Q: What does r2SCAN, with independent particles give for Zr6ZnO (P-1)?
A: The imaginary refractive index k of the film at 193 nm is 1.94, the refractive index n of the film at 193 nm is 1.16 and the film thickness required to reach an optical density of 3 at 193 nm is 57 nm.

Q: What does r2SCAN, with independent particles give for In2SbTe (P4/mmm)?
A: The imaginary refractive index k of the film at 193 nm is 1.98 and the refractive index n of the film at 193 nm is 1.14.

Task: estimate the r2SCAN, with independent particles result for Mn<sub>7</sub>InN<sub>2</sub> (P4/mmm).
Answer: imaginary refractive index k of the film at 193 nm 1.96 and refractive index n of the film at 193 nm 1.47

Task: estimate the r2SCAN with the gap of HSE06, with independent particles result for CaAg<sub>2</sub>S<sub>2</sub> (P-3m1).
Answer: imaginary refractive index k of the film at 193 nm 1.70 and refractive index n of the film at 193 nm 2.45

Q: What does r2SCAN+rVV10 with the gap of HSE06, with independent particles give for lead metastannate (PbSnO<sub>3</sub>) (R3c)?
A: The imaginary refractive index k of the film at 193 nm is 1.25 and the refractive index n of the film at 193 nm is 3.01.

Q: What does r2SCAN, with independent particles give for W2RhIr (Pmm2)?
A: The imaginary refractive index k of the film at 193 nm is 2.89, the refractive index n of the film at 193 nm is 1.45 and the film thickness required to reach an optical density of 3 at 193 nm is 37 nm.

Q: What does r2SCAN with the gap of HSE06, with independent particles give for Zn<sub>5</sub>CrSn<sub>5</sub>N<sub>12</sub> (Pc)?
A: The imaginary refractive index k of the film at 193 nm is 1.23 and the refractive index n of the film at 193 nm is 2.21.